DFT results

NaAgCl$_3$ in R$\bar{3}$c, No. 167 / r2SCAN / Ag–Cl nearest-neighbor distance 2.55 Å / Na–Cl nearest-neighbor distance 2.77 Å